DFT results

CsCl-type InRh by PBE => unit cell volume (2 atoms) 33.94 Å³
Lu2BiTe in R-3m by r2SCAN => unit cell volume (hexagonal axes, Z = 3) 344.2 Å³
TiRhAl2 intermetallic in P4/mmm by OFR2 => unit cell volume 58.22 Å³, number of formula units Z 1
calcium oxide (CaO) in P6_3/mmc by HSE06 => unit cell volume (Z = 2) 55.10 Å³, volume per atom 13.77 Å³